r2SCAN run on AgCuTi (space group P6/mmm, No. 191) finished: unit cell volume = 181.2 Å³, number of atoms in the cell = 12, volume per atom = 15.10 Å³